Simulation summary

Compound & Symmetry & Functional & ρλ product along [001] [10⁻¹⁶ Ω m²] \\
\hline
trigonal Ti2ZrC3 & #164 & DFT-r2SCAN & 22.84 \\
hexagonal close-packed Mg & - & DFT-PBEsol & 8.812 \\